Compound; Symmetry; Functional; Volume of the unit cell (hexagonal axes, 21 atoms) [Å³]
MgGaAlS₄; R3m; MACE-MPA-0 (machine-learned potential); 438.6